First-principles data

formula & symmetry & functional & result \\
\hline
tetragonal Y5Ru2Bi & I4/mcm, tetragonal & r2SCAN & energy above the convex hull 23 meV atom⁻¹; cohesive energy E_c 4.95 eV/atom; total density of states (TDOS) at E_F 0.87 per eV per atom; bare Sommerfeld coefficient 16.40 mJ/(mol K²); density 6.88 g/cc; ΔH_f (incl. SOC) -0.502 eV/atom \\
MnAuZn2 & Fm-3m & r2SCAN & energy above the convex hull 36 meV atom⁻¹; cohesive energy E_c 2.59 eV/atom; total density of states (TDOS) at E_F 0.28 per eV per atom; bare Sommerfeld coefficient 2.64 mJ/(mol K²); density 10.67 g/cc; ΔH_f (incl. SOC) -0.206 eV/atom \\
Ba2PtP3 & P21/c & r²SCAN+rVV10 & energy above the convex hull 13 meV atom⁻¹; cohesive energy E_c 4.68 eV/atom; total density of states (TDOS) at E_F 0.43 per eV per atom; bare Sommerfeld coefficient 6.12 mJ/(mol K²); density 6.26 g/cc; ΔH_f (incl. SOC) -1.133 eV/atom \\
orthorhombic Ti6Co5Pt & Immm, orthorhombic & r2SCAN & energy above the convex hull 13 meV atom⁻¹; cohesive energy E_c 5.28 eV/atom; total density of states (TDOS) at E_F 0.68 per eV per atom; bare Sommerfeld coefficient 19.3 mJ/(mol K²); density 7.79 g/cc; ΔH_f (incl. SOC) -0.496 eV/atom \\
AgAu4Zn3 & I4/mmm & r2SCAN & energy above the convex hull 16 meV atom⁻¹; cohesive energy E_c 2.80 eV/atom; total density of states (TDOS) at E_F 0.23 per eV per atom; bare Sommerfeld coefficient 4.24 mJ/(mol K²); density 14.07 g/cc; ΔH_f (incl. SOC) -0.187 eV/atom \\
Sc6InGa & Pm-3 & r2SCAN & energy above the convex hull 98 meV atom⁻¹; cohesive energy E_c 3.97 eV/atom; total density of states (TDOS) at E_F 0.91 per eV per atom; bare Sommerfeld coefficient 17.12 mJ/(mol K²); density 4.27 g/cc \\
trigonal TlAm2I6 & P-31m, trigonal & r²SCAN+rVV10 & energy above the convex hull 18 meV atom⁻¹; cohesive energy E_c 3.14 eV/atom; total density of states (TDOS) at E_F 0.60 per eV per atom; bare Sommerfeld coefficient 12.69 mJ/(mol K²); density 5.88 g/cc; ΔH_f (incl. SOC) -1.290 eV/atom \\
Ba8PdIn2 & C2/m & r2SCAN & energy above the convex hull 42 meV atom⁻¹; cohesive energy E_c 2.63 eV/atom; total density of states (TDOS) at E_F 0.42 per eV per atom; bare Sommerfeld coefficient 10.8 mJ/(mol K²); density 4.87 g/cc \\
La3Pd2Ge7 & P2/m & r2SCAN & energy above the convex hull 59 meV atom⁻¹; cohesive energy E_c 4.66 eV/atom; total density of states (TDOS) at E_F 0.34 per eV per atom; bare Sommerfeld coefficient 9.6 mJ/(mol K²); density 7.35 g/cc \\
monoclinic IrPt2Ga8 & C2/m, monoclinic & r2SCAN & energy above the convex hull 91 meV atom⁻¹; cohesive energy E_c 4.15 eV/atom; total density of states (TDOS) at E_F 0.25 per eV per atom; bare Sommerfeld coefficient 6.5 mJ/(mol K²); density 10.54 g/cc; ΔH_f (incl. SOC) -0.392 eV/atom \\
Sc3AuZn8 & R3m & r2SCAN & energy above the convex hull 49 meV atom⁻¹; cohesive energy E_c 2.64 eV/atom; total density of states (TDOS) at E_F 0.45 per eV per atom; bare Sommerfeld coefficient 12.7 mJ/(mol K²); density 7.39 g/cc; ΔH_f (incl. SOC) -0.370 eV/atom \\
tetragonal TlLaO & P4/nmm, tetragonal & r2SCAN & energy above the convex hull 0.0 meV atom⁻¹; cohesive energy E_c 5.21 eV/atom; total density of states (TDOS) at E_F 0.43 per eV per atom; bare Sommerfeld coefficient 3.00 mJ/(mol K²); density 8.30 g/cc; ΔH_f (incl. SOC) -2.293 eV/atom \\
Pd5InP & P4/mmm & r2SCAN & energy above the convex hull 0.0 meV atom⁻¹; cohesive energy E_c 4.36 eV/atom; total density of states (TDOS) at E_F 0.15 per eV per atom; bare Sommerfeld coefficient 2.52 mJ/(mol K²); density 10.37 g/cc \\
Hf6AuSn & Pm-3 & r2SCAN & energy above the convex hull 33 meV atom⁻¹; cohesive energy E_c 5.89 eV/atom; total density of states (TDOS) at E_F 0.51 per eV per atom; bare Sommerfeld coefficient 9.60 mJ/(mol K²); density 13.85 g/cc; ΔH_f (incl. SOC) -0.298 eV/atom \\
orthorhombic LaTi4N6 & Cmcm, orthorhombic & r2SCAN & energy above the convex hull 7 meV atom⁻¹; cohesive energy E_c 6.42 eV/atom; total density of states (TDOS) at E_F 0.22 per eV per atom; bare Sommerfeld coefficient 5.6 mJ/(mol K²); density 5.70 g/cc \\
Ca2Cu5Zn4 & Fmmm & r2SCAN & energy above the convex hull 48 meV atom⁻¹; cohesive energy E_c 2.85 eV/atom; total density of states (TDOS) at E_F 0.41 per eV per atom; bare Sommerfeld coefficient 10.7 mJ/(mol K²); density 5.97 g/cc \\
orthorhombic Sc3HfSb4 & Cmmm, orthorhombic & r²SCAN+rVV10 & energy above the convex hull 24 meV atom⁻¹; cohesive energy E_c 4.80 eV/atom; total density of states (TDOS) at E_F 0.28 per eV per atom; bare Sommerfeld coefficient 5.36 mJ/(mol K²); density 6.71 g/cc; ΔH_f (incl. SOC) -0.987 eV/atom \\
Heusler Cu2TiAl & - & r2SCAN & energy above the convex hull 0.0 meV atom⁻¹; cohesive energy E_c 4.35 eV/atom; total density of states (TDOS) at E_F 0.40 per eV per atom; bare Sommerfeld coefficient 3.76 mJ/(mol K²); density 6.27 g/cc \\
ZrTa8Nb2 & C2/m & r2SCAN & energy above the convex hull 58 meV atom⁻¹; cohesive energy E_c 7.42 eV/atom; total density of states (TDOS) at E_F 1.40 per eV per atom; bare Sommerfeld coefficient 36.2 mJ/(mol K²); density 14.11 g/cc; ΔH_f (incl. SOC) 0.049 eV/atom \\
tetragonal Mg2Ga4Al & I4/mmm, tetragonal & r2SCAN & energy above the convex hull 19 meV atom⁻¹; cohesive energy E_c 2.73 eV/atom; total density of states (TDOS) at E_F 0.24 per eV per atom; bare Sommerfeld coefficient 3.92 mJ/(mol K²); density 4.50 g/cc \\
orthorhombic Sr2Pd4In5 & Fmmm, orthorhombic & r2SCAN & energy above the convex hull 100 meV atom⁻¹; cohesive energy E_c 3.49 eV/atom; total density of states (TDOS) at E_F 0.52 per eV per atom; bare Sommerfeld coefficient 13.5 mJ/(mol K²); density 7.51 g/cc \\
orthorhombic Ba3Ag2Sn7 & Cmmm, orthorhombic & r2SCAN & energy above the convex hull 86 meV atom⁻¹; cohesive energy E_c 3.34 eV/atom; total density of states (TDOS) at E_F 0.43 per eV per atom; bare Sommerfeld coefficient 12.1 mJ/(mol K²); density 6.67 g/cc; ΔH_f (incl. SOC) -0.451 eV/atom \\
tetragonal ScNbSi & I4/mmm, tetragonal & r2SCAN & energy above the convex hull 27 meV atom⁻¹; cohesive energy E_c 5.71 eV/atom; total density of states (TDOS) at E_F 0.76 per eV per atom; bare Sommerfeld coefficient 5.40 mJ/(mol K²); density 4.97 g/cc \\
MnPd2Zn & P4/mmm & r2SCAN & energy above the convex hull 30 meV atom⁻¹; cohesive energy E_c 3.77 eV/atom; total density of states (TDOS) at E_F 0.24 per eV per atom; bare Sommerfeld coefficient 2.28 mJ/(mol K²); density 9.55 g/cc \\